Simulation summary

Task: estimate the r²SCAN+rVV10 result for 15R-ZnS.
Answer: G 35 GPa and Young modulus 92 GPa
As measured, ZnS (sphalerite, F-43m) has a shear modulus of 32.3 GPa. As measured, ZnS (zincblende, F-43m) has a Young's modulus of 75 GPa.

Task: estimate the r²SCAN+rVV10 result for hexagonal Th2ZrS6 [P-62m, no. 189].
Answer: G 51 GPa and Young modulus 133 GPa